| formula | space group | case | theory | electronic heat capacity coefficient γ [mJ/(mol K²)] | experimental value |
|---|---|---|---|---|---|
| MnCo2Al2Ga2 | P4/mmm, No. 123 | 2/2 superlattice | PBEsol+DMFT | 39.620 | - |
| NbC | Cmcm | - | PBEsol+DMFT | 1.762 | NbC (Fm-3m): Sommerfeld coefficient = 2.6 mJ/(mol K²) (low-temperature specific heat) |
| Ti4Mn3Pd | P4/mmm | +0.8% uniaxial strain along [110] | PBEsol+DMFT | 28.368 | - |
| Nb2SeS | Pmm2, No. 25 | Pmm2 ordering, 25% unlike pairs | PBEsol+DMFT | 8.552 | - |